DFT results

| formula | symmetry | method | hole mass (harmonic mean over directions) [m_e] |
|---|---|---|---|
| ScTaN$_2$O | Pmc2$_1$, No. 26 | HLE17 | 0.724 |